Formula  Symmetry  System  Method  Remark  Result
InMg4Pd3  No. 123  +2.4% strain applied along the [001] axis  PBEsol  doubtful  strain energy 0.364 meV/atom
BiSe2  C2/m  at 600 K  r²SCAN+rVV10  -  phonon thermal conductivity along the a axis 0.61 W m⁻¹ K⁻¹; lattice thermal conductivity along [010] 1.5 W m⁻¹ K⁻¹; κL along c 0.66 W m⁻¹ K⁻¹
AcBrCrO4  No. 12  -  r²SCAN shifted to the HSE06 gap  -  theoretical offset of the absorption onset above the band gap 0.74 eV; direct absorption edge (α = 10 μm⁻¹) 2.93 eV; absorption coefficient at 589 nm from direct transitions 0.00 per μm; ideal PCE at 0.5 μm absorber thickness (direct transitions only) 9.9 %
amorphous La2Hf2O7  -  W on Hf's site  HSE06  this method failed its lab check; a learned potential made the glass  site-to-site spread (1σ) of the (+2/+1) transition level above the valence band maximum 0.17 eV; site-to-site spread (1σ) of the (+1/0) transition level above the valence band maximum 0.16 eV; site-to-site spread (1σ) of the (0/-1) transition level above the valence band maximum 0.19 eV
monoclinic Bi2In4S9(001) on tetragonal HgCdTe2(100) [zincblende (110)]  -  -  r²SCAN+rVV10 with HSE06 band edges  -  VBM of Bi2In4S9 relative to HgCdTe2 -1.26 eV
RhPt2Au  P4mm  -  r2SCAN  -  Rh-projected spin moment magnitude from a calculation with spin-orbit coupling 0.97 μB; net μ_spin (SOC) 1.55 μB per formula unit
AgSe4Te2  No. 2  -  r²SCAN+rVV10  -  ε′(633 nm) 14; imaginary relative permittivity (2nk) at 633 nm 29
C24H36N2O6  No. 2  -  r²SCAN+rVV10  -  volume per atom 8.1 Å³/atom